Calculated properties

r²SCAN run on BrPS2Zn4 [I-4] finished: calculated band gap = 2.43 eV
r²SCAN+rVV10 run on As3KSn3 [Pnma] finished: ρ = 5.08 g/cc, decomposition energy (negative if stable) = -30 meV per atom, cohesive energy per atom = 3.25 eV/atom
r²SCAN run on Ir3Mg13 [R-3c] finished: imaginary dielectric function ε2 (interband only) at 3 eV = 13, imaginary dielectric function ε2 (interband only) at 5 eV = 4.2
r²SCAN run on Hf4C3P [R-3m] finished: n(Hf 5d) per atom summed over filled states = 2.8, n(C 2p) per atom summed over filled states = 3.4, normalized first moment of the occupied C 2p projected density of states about EF = -3.43 eV, n(P 3p) per atom summed over filled states = 3.8, normalized first moment of the occupied P 3p projected density of states about EF = -3.74 eV
r²SCAN run on BO6Sc3 [Cmc2_1] finished: Vzz at the B nucleus = -0.16 ×10²¹ V/m², EFG asymmetry parameter η at the B site = 0.81, absolute value of eQV_zz/h at the boron nucleus = 0.157 MHz, highest-frequency B NQR line = 0.087 MHz
r²SCAN+rVV10 run on ordered Mg0.8Zn0.2Se [R3m] finished: energy separation between the two highest valence bands = 0.00 eV
r²SCAN run on Zr3Sn7O20 [Cmmm] finished: static k value = 15.3
r²SCAN run on Mg2Si2SrZn2 [R-3m] finished: 450 nm reflectance = 48 %, 550 nm reflectance = 52 %, 633 nm reflectance = 43 %, 650 nm reflectance = 42 %